First-principles data

compound & symmetry & system & functional & remark & formation energy [eV] \\
\hline
monoclinic As$_{3}$Ga$_{2}$In$_{5}$Sb$_{4}$ & Cm & neutral Sb antisite on the In site (site 5 of 5), 42-atom supercell, elemental reference states & r2SCAN & - & 1.61 \\
Mg2Ni3Si & R-3m & neutral Si-on-Ni antisite, 24-atom cell, from the pure elements & OFR2 & doubtful: it includes the strain energy of another functional's geometry & 0.54 \\
hexagonal C$_{2}$InNb$_{4}$Si & P$\bar{6}$m2 & neutral Nb antisite on the In site, 32-atom supercell, elemental reference states & optB88-vdW & doubtful: it includes the strain energy of another functional's geometry & 0.68 \\
triclinic As$_{4}$Ga$_{3}$In$_{5}$Sb$_{4}$ & P1 & neutral As antisite on the Ga site (site 2 of 3), 32-atom supercell, elemental reference states & r2SCAN & - & 1.53 \\
monoclinic As$_{4}$In$_{5}$Sb & Cm & neutral In interstitial, 30-atom supercell, elemental reference states & OFR2 & doubtful: it includes the strain energy of another functional's geometry & 2.13 \\
Ba2Ag3In6 & P31m & neutral In vacancy (4-fold site), 33-atom cell, from the pure elements & r2SCAN & - & 1.28 \\
YbAl2Si2 & P-3m1 & neutral H interstitial, 30-atom cell, from the pure elements & mBEEF & doubtful: it includes the strain energy of another functional's geometry & 0.59 \\
orthorhombic Nd₂InTe & #63 & neutral indium vacancy, In-rich & r2SCAN+rVV10 & - & 2.61 \\
tetragonal In$_{2}$Pd & I4/mcm & neutral Pd interstitial, In-rich environment, 24 atoms per supercell & r2SCAN+SOC & doubtful: it includes the strain energy of another functional's geometry & 1.59 \\
tetragonal As$_{2}$CdLa$_{2}$O$_{2}$Zn & P$\bar{4}$m2 & neutral As-site vacancy, 32-atom supercell, elemental reference states & PBEsol & doubtful & 1.49 \\
monoclinic Ag$_{2}$HgSe$_{2}$SnTe$_{2}$ & C2 & neutral Hg-site vacancy, Hg-rich growth conditions & r2SCAN+rVV10 & - & 0.89 \\
Sr4MoAlO8 & Cmmm & neutral O vacancy (next to 1 Al), 28-atom cell, from the pure elements & PBEsol & - & 5.08 \\
tetragonal MnPd$_{14}$W & P4/mmm & neutral Pd-site vacancy (site 4 of 5), 32-atom supercell, elemental reference states & HSE06 & doubtful: it includes the strain energy of another functional's geometry & 1.37 \\
rhombohedral AsCuGeSe & R3m & neutral Se interstitial, 28-atom supercell, elemental reference states & optPBE-vdW & doubtful: it includes the strain energy of another functional's geometry & 2.32 \\
Zr12In3Ga & P4/mmm & neutral Zr-on-In antisite (site 1 of 2), 32-atom cell, from the pure elements & MACE-MPA-0 (machine-learned potential) & - & 1.35 \\
hexagonal As$_{3}$Sn$_{3}$Y$_{10}$ & P$\bar{6}$2m & neutral Sn-site vacancy, 32-atom supercell, elemental reference states & PBEsol & - & 3.40 \\
rhombohedral As$_{4}$Ga$_{4}$SZn & R3m & neutral As-site vacancy, 3a site (0, 0, 0.95), As-rich conditions & r2SCAN & ends as Zn on As's site beside a vacancy of Zn & 3.50 \\
tetragonal AuInNi$_{2}$ & P4/mmm & neutral Ni-site vacancy, 32-atom supercell, elemental reference states & r2SCAN+rVV10 & - & 0.41 \\
MgYSn2 & I-42m & neutral Mg interstitial, 32-atom cell, from the pure elements & PET-OMAD-S (machine-learned potential) & - & 1.01 \\
Mo4SSe2Te5 & Cm & neutral Mo vacancy (site 1 of 4), 24-atom cell, from the pure elements & rVV10 & - & 2.73 \\
LaMnFeSi2 & I-4m2 & neutral Si-on-Mn antisite, 25-atom cell, from the pure elements & PET-OMat-S (machine-learned potential) & - & 0.60 \\
tetragonal TiBe$_{12}$ (titanium beryllide) & I4/mmm & neutral Ti-site vacancy, Ti-rich growth conditions & r2SCAN & - & 4.46 \\
TiTa3Nb2C3 & P3m1 & neutral C vacancy (site 3 of 3), 36-atom cell, from the pure elements & r2SCAN+D3(BJ)-ATM & - & 2.90 \\
triclinic Al$_{9}$Mo$_{2}$Ni & P1 & neutral Al antisite on the Mo site (next to 9 Al and 3 Ni), 36-atom supercell, elemental reference states & r2SCAN & - & -0.16 \\